Crystal & Theory & Remark & Valence-band edge of the film above that of the substrate [eV] & Conduction-band edge of the film above that of the substrate [eV] \\
\hline
I-42d ZnGeAs2(100) on a P-4m2 InGaP2(001) [zincblende (100)] substrate, fit 3 & r2SCAN+rVV10 with dielectric-dependent hybrid r2SCAN band edges & not checked against measurements & 0.51 & -0.41 \\
P6_3/mmc K3Sb(0001) on a Fm-3m K2Pt(111) substrate & r2SCAN+rVV10 with HSE06 band edges & - & 1.10 & 0.143 \\
Pm-3m SrTiO3(110) on R-3m SrCN2(01-12) & r2SCAN+rVV10 with HSE06 band edges & - & -0.53 & -1.60 \\
Fm-3m BaS(100) on a R-3m BaTiF6(10-10) substrate & r2SCAN+rVV10 with HSE06 band edges & - & 5.32 & 1.75 \\
P-3m1 La2O3(0001) on Pnnm OsAs2(010) & r2SCAN+rVV10 with HSE06 band edges & - & -1.81 & 2.21 \\
P6_3/m AcBr3(10-10) on a F-43m AlAs(111)A substrate & r2SCAN+rVV10 with HSE06 band edges & - & -2.26 & 0.686 \\
P4_2/mnm GeO2(110) on an Ima2 Sr2In2O5(100) substrate & r2SCAN+rVV10 with HSE06 band edges & - & -3.10 & -1.64 \\
R-3m CdCl2(0001) on a R-3m MgAl2Se4(0001) substrate & r2SCAN+rVV10 with HSE06 band edges & - & -3.44 & -0.537 \\